DFT results

compound & space group & system & theory & result & lab value \\
\hline
KMo(CO$_{3}$)$_{2}$ & #148 & - & r2SCAN & volume 13 Å³ per atom & - \\
CaO (calcium oxide) & - & - & LDA & mean electron effective mass 0.55 electron masses & CaO (phase not stated): electron mass = 0.68 m_e (700 to 800 K, polaron, Hall mobility) \\
CsYO$_{2}$ (cesium yttrium oxide) & #194 & temperature: 300 & self-consistent phonons (a learned potential corrected by r2SCAN, on DFT's structure as the potential relaxed it when warm) & lowest static frequency in the superlattice at 300 K by SCPH in a potential corrected to r2SCAN 23 cm⁻¹; static frequency of the softest mode that doubles the cell at 300 K by SCPH in a potential corrected to r2SCAN 23 cm⁻¹; static frequency of the lowest optical mode at Γ at 300 K by SCPH in a potential corrected to r2SCAN 43 cm⁻¹; anharmonicity σ at 300 K by SCPH in a potential corrected to r2SCAN 0.23; volume at 300 K by SCPH in a potential corrected to r2SCAN 18.73 Å³ per atom; vibrational free energy at 300 K by SCPH in a potential corrected to r2SCAN -0.1 meV per atom & - \\
GePtS2Se2 & P2/m & sheet, 2 layers & rVV10 & cleavage energy 0.4 J/m² & - \\
LuBi$_{2}$O$_{4}$Cl & #123 & - & LDA & computed smallest direct gap 1.440 eV & - \\
half-Heusler HfNiSn & #216 & - & PBE & lowest optical phonon at the zone centre (negative if imaginary) 168.2 cm⁻¹ & - \\
TaWN (tantalum tungsten nitride) & #129 & - & optB86b-vdW & density 16.86 g/cm³; energy above competing phases 56 meV/atom; states at Fermi level 0.24 per eV per atom & - \\
Fe-Ir compound FeIr$_{3}$ & #65 & - & r2SCAN & density 19.00 g/cm³; energy above competing phases 7 meV/atom; cohesive energy 6.62 eV/atom; states at Fermi level 0.80 per eV per atom & FeIr3 (chengdeite, Pm-3m): density = 19.3 g/cm³ (X-ray density) \\